## Li3BaCu2Si2 (R-3m)
r2SCAN+rVV10 results
net moment per formula unit: 0.00 μB

## MnCo₂Ge (Cmmm)
N12 results
remark: another spin order may be lower
total spin moment: 5.00 μB/formula unit

## Li8In3 (R-3m)
r²SCAN results
total magnetic moment per formula unit: 0.00 μB

## half-Heusler FeTiTe
r²SCAN results
net moment: 0.00 μB/formula unit